## hexagonal zinc vanadium oxide (Zn2V3O8) (P6_3mc)
r²SCAN+U shifted to the HSE06 gap results
zero-frequency electronic refractive index: 2.37
electronic dielectric constant: 5.61
real part of the complex refractive index at 589 nm: 2.62
optical birefringence (λ → ∞): 0.335
Δn at 589 nm: 0.526
direct absorption onset at α = 1 μm⁻¹: 2.41 eV

## triclinic C9H6DyN3O7 (P-1)
r²SCAN+rVV10 results
density-of-states mass md* for holes: 11 m_e
Nv at 300 K: 8.6e+20 cm^-3
VB1–VB2 splitting: 0.02 eV

## tetragonal ordered Mg0.25Hg0.75S (I-42m), temperature: 300
GGA-PBEsol results
PBEsol phonon thermal conductivity in the c direction at 300 K from the Boltzmann transport equation: 0.91 W/mK

## film of W(110) on zircon-structured ScPO4(100)
r²SCAN+rVV10 results
remark: this method failed a lab check: a work of adhesion's change between two substrates
work of separation: 1.07 J m-2
work of adhesion (limited to the metal's work of cohesion): 1.07 J m-2
wetting angle: 137 degrees

## CaGe2 (P63mc)
r²SCAN results
remark: metallic, and in good metals electrons carry most of the heat
Pugh's ductility index (B/G): 1.45
longitudinal elastic wave velocity (vl): 5.01 km s⁻¹
S-wave velocity VS: 3.00 km s⁻¹
vm: 3.32 km s⁻¹
ΘD: 345 K
minimum lattice thermal conductivity: 0.75 W/mK

## tetragonal nickel copper tin antimonide (Ni4CuSn2Sb) (I4/mmm)
HISS results
remark: doubtful: the k-mesh, or the interpolation on it, may be too coarse
density of electronic states g(E) within roughly 0.2 eV on either side of the Fermi level: 0.345 states/eV per atom

## monoclinic silver iridium bromide (Ag3IrBr7) (Cm)
HSE results
calculated E_gap: 0.12 eV

## cubic copper aluminum chromium telluride (CuAlCr4Te8) (F-43m)
r²SCAN+rVV10 results
total magnetic moment per atom: 0.00 μB/atom

## monoclinic Zr8C3O2 (C2/m)
r²SCAN results
distance between the nearest zirconium and carbon atoms: 2.27 Å
distance between the nearest zirconium and oxygen atoms: 2.27 Å

## Cs2TeI2Br4 (I4/mmm)
r²SCAN+rVV10 results
VB1–VB2 splitting: 0.79 eV

## rhombohedral CdAl4As4Se (R3m), N substitutional on Se (N_Se)
r²SCAN with HSE06 band edges results
(0/-) level relative to the valence band maximum: 0.09 eV
(0/-) level's depth below the conduction band minimum: 2.15 eV

## Ba2ZnBi2 (Ibam), Zn vacancy
r²SCAN+rVV10 with HSE06 band edges results
(0/-) level relative to the valence band maximum: 0.01 eV
(0/-) level's depth below the conduction band minimum: 0.54 eV
(-/2-) level relative to the valence band maximum: 0.04 eV
(-/2-) level's depth below the conduction band minimum: 0.51 eV

## monoclinic Nb5As2Se2 (C2/m)
r²SCAN results
total magnetic moment per atom: 0.00 μB/atom

## Ir(111) (Fm-3m)/MnIr(101) (P4/mmm)
r²SCAN+rVV10 results
work of separation: 5.44 J m-2
shortest film–substrate distance: 2.68 Å
contact potential across the interface: 0.660 eV

## NdEr3S6 (P21/m), at 600 K
r²SCAN results
lattice thermal conductivity κL of an individual 100 nm crystallite along the a axis: 1.1 W/mK
b-axis κph within one 100 nm crystallite: 1.9 W/mK
lattice contribution to the thermal conductivity along c within one grain of size 100 nm: 1.4 W/mK

## cubic vanadium iron nickel boride (V3Fe8Ni12B6) (Fm-3m)
r²SCAN results
cell volume per atom: 9.9 A^3/atom

## monoclinic magnesium niobium oxide (Mg2Nb2O7) (C2/m)
r²SCAN results
average partial charge on magnesium by Bader partitioning: 1.78 e
average partial charge on niobium by Bader partitioning: 2.80 e
average partial charge on oxygen by Bader partitioning: -1.31 e

## tetragonal NiOBr (P4/nmm)
r²SCAN+U+rVV10 results
intensity reflection coefficient at 450 nm: 66 %
intensity reflection coefficient at 550 nm: 68 %
intensity reflection coefficient at 633 nm: 69 %
intensity reflection coefficient at 650 nm: 69 %

## CuI (P-3m1), (0001) surface, ending in I over Cu
r²SCAN+rVV10 results
cleavage energy: 17.2 meV/Å²
mean in-plane tensile surface stress: 0.0 N/m

## orthorhombic Th2B2C3 (Pnnm)
r²SCAN + SOC results
remark: The undoped crystal's own electrons and holes change the coefficient by 10 μV/K or more up to 10²¹ per cm³ at 300 K, up to 10²¹ at 600 K and up to 10²¹ at 900 K, and the second set's often at heavier doping and lower temperature too. Those values, of which some even have their sign reversed, hang on the overlap, and on giving electrons and holes the same relaxation time. r2SCAN can close a real gap. HSE06 gives these bands no gap
intrinsic conductivity per unit relaxation time (σ/τ) at T = 300 K: 170 ×10¹⁸ per Ω m s
intrinsic conductivity per unit relaxation time (σ/τ) at T = 600 K: 170 ×10¹⁸ per Ω m s
intrinsic conductivity per unit relaxation time (σ/τ) at T = 900 K: 180 ×10¹⁸ per Ω m s

## YbAu4 (I4/m), (110) surface, ending in Au over Au and Yb
r²SCAN results
Δz of surface Au (positive away from the slab center): -0.16 Å

## orthorhombic sodium magnesium chloride (Na2MgCl4) (Pbam)
r²SCAN results
mean Na on-site force constant: 32 N/m
mean Mg on-site force constant: 85 N/m
mean Cl on-site force constant: 59 N/m

## Mn0.75Ta0.25CoGe (Pnma), random solid solution
r²SCAN results
alloy mixing energy E_mix: 23.3 meV/atom
Ω (regular solution model): 0.374 eV per shared site
net spin magnetic moment per atom: 1.17 μB/atom
crystal density: 8.98 g/cc
relative excess volume V^E/V_Vegard: 1.9 %

## InAs0.625P0.375–InAs0.3125P0.6875 heterointerface on a (001) InP0.8125Sb0.1875 substrate
HSE06 + SOC results
band offset CBM(second layer) − CBM(first layer): 0.146 eV
band offset VBM(first layer) − VBM(second layer): 0.100 eV
calculated Eg(first layer): 0.674 eV
calculated Eg(second layer): 0.920 eV